Ti2S3 [C2/c, #15] by DFT (r2SCAN) => DOS at E_F 0.56 per eV per atom
MgCdSTe [P3m1, #156], uniaxially strained by +0.5% along [0001] by DFT-PBEsol => volume per atom 29 Å³ per atom
HfO2 [Pca21], F on O's site next to Sc on Hf's site by hybrid DFT (HSE06) => complex binding energy (Fermi level in the middle of the gap, isolated defects minus complex) 0.50 eV, complex binding energy (neutral pair from neutral constituents, isolated defects minus complex) 5.44 eV
NdBi2O4Cl [P4/mmm, #123] by DFT (r2SCAN) => high-frequency dielectric constant 5.17, ionic permittivity 25.0, index of refraction (n) 2.27, linear birefringence 0.167, normal-incidence reflectivity from ε_∞ 0.151, α_el 19.4 Å³ per formula unit
TiAl12 [Im-3, #204] by DFT (r2SCAN) => volume per atom 17 Å³ per atom
ZnGaAl [C2/m, #12] by DFT (r2SCAN) => 3d-projected local density of states at the Fermi level per eV per zinc atom 0.013, 4s-projected local density of states at the Fermi level per eV per gallium atom 0.098, 4p-projected local density of states at the Fermi level per eV per gallium atom 0.36, 3p-projected local density of states at the Fermi level per eV per aluminum atom 0.20
InGaZnO4 [P2/m, #10], fluorine interstitial, ordered arrangement of the alloy atoms by PBE0 (remark: F_i can rearrange into a lower defect) => charge-state transition level (-/0) referenced to the VBM 1.29 eV
NbSbF10 [P-1, #2], hole transport by HSE06 + SOC (remark: The holes are so heavy that they may hop rather than move in bands, which the calculation assumes) => peak τ-scaled power factor σS²/τ at 300 K 2.7 ×10¹⁰ W/(m K² s), peak τ-scaled power factor σS²/τ at 600 K 2.9 ×10¹⁰ W/(m K² s), peak τ-scaled power factor σS²/τ at 900 K 3.1 ×10¹⁰ W/(m K² s)